compound, symmetry, functional, partial DOS of Ir 5d states at E_F per eV and Ir atom, partial DOS of Zn 3d states at E_F per eV and Zn atom
IrZn₂, No. 123, DFT (r2SCAN), 0.49, 0.014